Cd3Hg2Se5 [Cm], Mg substituting for Cd (site 2 of 2), 1 in 9 by r2SCAN → unit cell dimension a 7.513 Å, cell length b 21.73 Å, c lattice constant 4.348 Å, average distance from the dopant site to its 4 nearest neighbors 2.583 Å, change in cell volume per atom -0.610 %
zinc-blende CdSe, uniaxial strain ε = +1.5% along [110] by HSE06 → lowest zone-center optical phonon frequency (negative if imaginary) 159.4 cm-1
CsLiHgTe₂ [I4̄m2], V_Li center by r²SCAN+rVV10 with HSE06 band edges (remark: further charges may be stable) → acceptor ionization energy (0/-1) 0.20 eV, (0/-1) acceptor level below the conduction band 1.30 eV
I4/mmm NbPd₃(001)/Fd3̄m HfW₂(111) junction, lattice match 3 by r²SCAN+rVV10 → interface separation energy 5.51 J m⁻², minimum atom–atom distance between film and substrate 2.59 Å, contact potential difference (CPD) -0.339 eV